Zr6GaSi (P-6m2)
functional: r2SCAN
unit cell volume: 162.1 Å³
number of atoms in the cell: 8